Computed values

We ran MACE-MPA-0 (machine-learned potential) on RhCo$_{3}$Ni$_{2}$Ga$_{6}$ [I4/mmm, tetragonal] (on the lattice of RhCo3Ni2Al6) and found that its shear modulus (VRH average) is 59.77 GPa, its polycrystalline Young's modulus (Hill) is 163.2 GPa, its stiffness matrix element C11 is 310.8 GPa, its stiffness matrix element C12 is 118.7 GPa, its stiffness matrix element C13 is 182.3 GPa and its stiffness matrix element C33 is 234.0 GPa.
When Cu$_{5}$PdNi$_{2}$ [I4/mmm, tetragonal] is calculated with EAM (force field), the shear modulus (VRH average) is 48.96 GPa, the polycrystalline Young's modulus (Hill) is 129.7 GPa, the stiffness matrix element C11 is 159.9 GPa, the stiffness matrix element C12 is 111.1 GPa, the stiffness matrix element C13 is 103.2 GPa and the stiffness matrix element C33 is 154.2 GPa.
When Rh$_{2}$InSn [P4/mmm, tetragonal] is calculated with PET-OMAD-S (machine-learned potential), the shear modulus (VRH average) is 50.09 GPa, the polycrystalline Young's modulus (Hill) is 136.0 GPa, the stiffness matrix element C11 is 220.4 GPa, the stiffness matrix element C12 is 121.2 GPa, the stiffness matrix element C13 is 138.9 GPa and the stiffness matrix element C33 is 192.1 GPa.
When HfPdGe [Pnma, orthorhombic] is calculated with PET-OMat-S+D3(BJ) (machine-learned potential), the shear modulus (VRH average) is 77.00 GPa, the polycrystalline Young's modulus (Hill) is 200.0 GPa, the max. Γ phonon freq. (computed cell) is 253.7 cm^-1, the VRH Poisson's ratio is 0.298, the longitudinal acoustic velocity (polycrystalline average) is 4.727 km s⁻¹ and the polycrystalline transverse sound velocity is 2.534 km s⁻¹.
We ran PET-MAD-S 1.6 (machine-learned potential) on Ru3AuAl4 [Pmmm] and found that its shear modulus (VRH average) is 110.4 GPa, its polycrystalline Young's modulus (Hill) is 277.4 GPa, its VRH Poisson's ratio is 0.257, its longitudinal acoustic velocity (polycrystalline average) is 6.065 km s⁻¹, its polycrystalline transverse sound velocity is 3.469 km s⁻¹ and its θ$_{D}$ from elastic constants is 478.9 K.
We ran MACE-MPA-0 (machine-learned potential) on LuScTe [P4/nmm, tetragonal] and found that its shear modulus (VRH average) is 20.82 GPa, its polycrystalline Young's modulus (Hill) is 57.25 GPa, its stiffness matrix element C11 is 84.14 GPa, its stiffness matrix element C12 is 80.39 GPa, its stiffness matrix element C13 is 56.16 GPa and its stiffness matrix element C33 is 137.2 GPa.
We ran MACE-MPA-0 (machine-learned potential) on ordered Cd$_{0.5}$Hg$_{0.5}$Se [P4/mmm, tetragonal] (on the lattice of CdHgS2) and found that its shear modulus (VRH average) is 29.99 GPa, its polycrystalline Young's modulus (Hill) is 82.34 GPa, its stiffness matrix element C11 is 148.8 GPa, its stiffness matrix element C12 is 107.1 GPa, its stiffness matrix element C13 is 71.64 GPa and its stiffness matrix element C33 is 172.1 GPa.
We ran GFN1-xTB (tight binding) on In$_{4}$GaAlP$_{6}$ [P3m1, trigonal] and found that its shear modulus (VRH average) is 28.48 GPa, its polycrystalline Young's modulus (Hill) is 75.16 GPa, its stiffness matrix element C11 is 108.3 GPa, its stiffness matrix element C12 is 50.31 GPa, its stiffness matrix element C13 is 42.82 GPa and its stiffness matrix element C33 is 138.4 GPa.
When In2GaAlSb4 [R3m] is calculated with DFT-PBEsol, the shear modulus (VRH average) is 23.60 GPa, the polycrystalline Young's modulus (Hill) is 60.61 GPa, the stiffness matrix element C11 is 81.17 GPa, the stiffness matrix element C12 is 31.91 GPa, the stiffness matrix element C13 is 26.38 GPa and the stiffness matrix element C33 is 89.11 GPa.
We ran DFT-PBEsol on ordered Al$_{0.5}$Ga$_{0.5}$N [P3m1, trigonal] (1 + 1 superlattice) and found that its shear modulus (VRH average) is 112.9 GPa, its polycrystalline Young's modulus (Hill) is 284.3 GPa, its VRH Poisson's ratio is 0.258, its Vickers hardness H$_{V}$ from an empirical formula is 17.05 GPa, its longitudinal acoustic velocity (polycrystalline average) is 8.552 km s⁻¹ and its polycrystalline transverse sound velocity is 4.881 km s⁻¹.
When MgNi6As3P [P-6m2] is calculated with MACE-MPA-0 (machine-learned potential), the shear modulus (VRH average) is 32.33 GPa, the polycrystalline Young's modulus (Hill) is 89.97 GPa, the stiffness matrix element C11 is 197.3 GPa, the stiffness matrix element C12 is 124.7 GPa, the stiffness matrix element C13 is 107.5 GPa and the stiffness matrix element C33 is 175.8 GPa.
When ordered Cs$_{3}$OCl$_{0.5}$Br$_{0.5}$ [Cmmm, orthorhombic] is calculated with MACE-MPA-0 (machine-learned potential), the shear modulus (VRH average) is 8.01 GPa, the polycrystalline Young's modulus (Hill) is 20.77 GPa, the VRH Poisson's ratio is 0.296, the longitudinal acoustic velocity (polycrystalline average) is 2.601 km s⁻¹, the polycrystalline transverse sound velocity is 1.399 km s⁻¹ and the θ$_{D}$ from elastic constants is 137.9 K.
We ran PET-OMat-S (machine-learned potential) on Fe$_{7}$Pb [I4/mmm, tetragonal] and found that its shear modulus (VRH average) is 54.55 GPa, its polycrystalline Young's modulus (Hill) is 142.2 GPa, its stiffness matrix element C11 is 199.2 GPa, its stiffness matrix element C12 is 56.96 GPa, its stiffness matrix element C13 is 104.4 GPa and its stiffness matrix element C33 is 152.2 GPa.
When ScIn2Ga2N5 [Imm2] is calculated with PET-OMAD-S (machine-learned potential), the shear modulus (VRH average) is 58.60 GPa, the polycrystalline Young's modulus (Hill) is 155.5 GPa, the VRH Poisson's ratio is 0.327, the longitudinal acoustic velocity (polycrystalline average) is 6.188 km s⁻¹, the polycrystalline transverse sound velocity is 3.139 km s⁻¹ and the θ$_{D}$ from elastic constants is 439.7 K.
When LiPd$_{2}$Cu$_{9}$ [P$\bar{3}$m1, trigonal] is calculated with PET-OMat-S (machine-learned potential), the shear modulus (VRH average) is 46.21 GPa, the polycrystalline Young's modulus (Hill) is 123.7 GPa, the max. Γ phonon freq. (computed cell) is 399.4 cm^-1, the PdCu$_{3}$–LiCu$_{3}$ mixing energy (Pm$\bar{3}$m endmembers as reference) is -6.461 meV/atom, the VRH Poisson's ratio is 0.339 and the longitudinal acoustic velocity (polycrystalline average) is 4.659 km s⁻¹.
We ran PET-OMat-S (machine-learned potential) on BaLaNi$_{2}$As$_{2}$ [P$\bar{3}$m1, trigonal] and found that its shear modulus (VRH average) is 30.43 GPa, its polycrystalline Young's modulus (Hill) is 80.24 GPa, its stiffness matrix element C11 is 122.1 GPa, its stiffness matrix element C12 is 63.57 GPa, its stiffness matrix element C13 is 47.96 GPa and its stiffness matrix element C33 is 104.9 GPa.